First-principles data

[r2SCAN+rVV10 with HSE06 band edges] cubic RhSi(100)/tetragonal ZnF₂(100) contact (remark: this method failed a lab check: a barrier's change between two metals on one substrate): φBn = 1.61 eV, φBp = 4.54 eV